Calculated properties

| formula | space group | system | functional | vacancy-mediated Ca migration barrier (MLIP) [eV] |
|---|---|---|---|---|
| Ca3Fe2O6 | No. 139 | ion: Ca, by: vacancy | the learned potential PET-OMat (on structures that it relaxed and DFT didn't) | 0.64 |